Simulation summary

Compound	Symmetry	Theory	Mean interband ε2 from 800 to 2500 nm
Ru2HfIn	P4/mmm	DFT-r2SCAN	13
Pd6CuGa2	P42/mnm	DFT-r2SCAN	34
AlWSi	P3₂12	DFT-r2SCAN	12
InPdRu₂Sc₄	R3̄m	DFT-r2SCAN	44
PdTi₂C	Cmcm	DFT-r2SCAN	34